| Formula | Symmetry | Theory | Remark | Result |
|---|---|---|---|---|
| Hf2SnSSe5 | P3m1 | r²SCAN+D3(BJ) | - | cell volume (Z = 1) 225.3 Å³ |
| Y8Co3IrPd2 | Pm | HSE06 | - | volume of the unit cell 307.1 Å³; number of formula units Z 1; volume per atom 21.93 Å³ |
| molybdenum diselenide | P2_1/m | r²SCAN+D3(BJ) | - | conventional cell volume 251.3 Å³; number of atoms in the cell 12; volume per atom 20.94 Å³ |
| alumina | R3m | optB88-vdW | - | volume of the conventional unit cell (hexagonal axes) 138.3 Å³; number of atoms in the cell 15 |
| KLi3H8N4 | I-4 | PET-MAD-S 1.6 (machine-learned potential) | - | volume of the conventional unit cell 337.8 Å³; number of formula units Z 2 |
| KNbO3 | P4mm | LDA | - | volume of the conventional unit cell 62.20 Å³; number of atoms in the cell 5 |
| wurtzite GaAs | P63mc | GGA-PBE | - | volume of the conventional unit cell 95.92 Å³; number of atoms in the cell 4; volume per atom 23.98 Å³ |
| C15 LaNi2 | Fd-3m | GGA-PBEsol | - | volume of the unit cell (24 atoms) 378.6 Å³ |
| perovskite samarium nickelate | Pnma | GGA-PBE | - | unit-cell volume 223.2 Å³; number of atoms in the cell 20; volume per atom 11.16 Å³ |
| GeSi2 | C2/m | PET-OMAD-S (machine-learned potential) | - | volume of the conventional unit cell 249.7 Å³; number of formula units Z 4; volume per atom 20.80 Å³ |
| Sr2AlNbO6 | Fm-3m | PBE0 | - | cell volume 469.2 Å³; number of formula units Z 4; volume per atom 11.73 Å³ |
| Ru9Pt | P-6m2 | r²SCAN | - | volume of the conventional unit cell 137.4 Å³; number of atoms in the cell 10 |
| Sn4PbSi3 | Pmm2 | LDA | - | unit cell volume (Z = 1) 230.9 Å³; volume per atom 28.87 Å³ |
| YMn3Al4O12 | Im-3 | HSE06 | not the ground state | cell volume 366.3 Å³; number of atoms in the cell 40 |
| Ca5S4Se | I4/mmm | LDA | - | conventional cell volume 441.6 Å³; number of formula units Z 2 |
| dimanganese nitride | Pnnm | r²SCAN | - | unit cell volume (6 atoms) 60.10 Å³ |